| formula | space group | functional | calculated band gap [eV] |
|---|---|---|---|
| Na3ScCl6 | P21/c | DFT-HSE06 | 5.61 |